Calculated properties

Calculations on La$_{2}$PdAu$_{3}$Ge$_{4}$ (P4mm) with r²SCAN yield a number of electrons in occupied 5d states per La atom of 2.1, a DOS-weighted average of E − E$_{F}$ over occupied La 5d states of -2.66 eV, a number of electrons in occupied 4f states per La atom of 0.2, a DOS-weighted average of E − E$_{F}$ over occupied La 4f states of -1.88 eV, a number of electrons in occupied 4d states per Pd atom of 9.2 and a DOS-weighted average of E − E$_{F}$ over occupied Pd 4d states of -3.92 eV. With r²SCAN, we obtain for Mg$_{2}$InSn$_{2}$ (P4/mbm) a number of electrons in occupied 5s states per In atom of 1.5, a DOS-weighted average of E − E$_{F}$ over occupied In 5s states of -4.67 eV, a number of electrons in occupied 5p states per In atom of 1.9, a DOS-weighted average of E − E$_{F}$ over occupied In 5p states of -3.24 eV, a number of electrons in occupied 5s states per Sn atom of 1.6 and a DOS-weighted average of E − E$_{F}$ over occupied Sn 5s states of -7.31 eV.